Computed values

crystal  space group  method  result
CoTi₄P₆O₂₄  R3̄, rhombohedral  r2SCAN+U  gap slope with pressure 35.7 meV/GPa; calculated gap slope with log volume -4.06 eV; calculated least direct gap slope with log volume -3.99 eV; log moment slope with log volume -0.04; hydrostatic bulk modulus 114 GPa
Li₄Eu₃Bi₄ intermetallic  Immm, orthorhombic  r2SCAN+rVV10  resistivity times mean free path along worst axis 129 ×10⁻¹⁶ Ω m²; spin polarisation of current -3 %